DFT results

| formula | symmetry | functional | mean plasma frequency within the layers [eV] |
|---|---|---|---|
| Y$_2$C$_2$BrF | C2/m | r2SCAN+rVV10 | 4.93 |